When WSSe [Cm] is calculated with rev-vdW-DF2, the unit-cell volume (30 atoms) is 580.8 Å³ and the volume per atom is 19.36 Å³.
When PdCuAg$_{5}$Au [Fmm2] is calculated with PET-OMAD-S (machine-learned potential), the unit-cell volume is 503.8 Å³, the number of formula units Z is 4 and the volume per atom is 15.74 Å³.
When Ba4PtAg [P4/mmm] is calculated with r²SCAN, the unit-cell volume is 243.1 Å³, the number of atoms in the cell is 6 and the volume per atom is 40.51 Å³.
When LaMgNiN$_{2}$ [Pmmn] is calculated with r²SCAN, the unit-cell volume is 160.2 Å³ and the number of formula units Z is 2.